Calculated properties

[HSE06] monoclinic MnSO3·3H2O(10-1) slab, H (out of OH) termination above OH, OH, S, O (out of OH), H, O, Mn, OH2, O, O, OH2, Mn, O, H, OH, S, OH, OH, OH, OH, S, OH and H, from the bulk band edges: VBM depth below vacuum = 6.80 eV